Formula, Space group, Functional, Conventional cell volume [Å³], Number of formula units Z
monoclinic Al6WNbTi4, #12, DFT (r2SCAN), 381.6, 2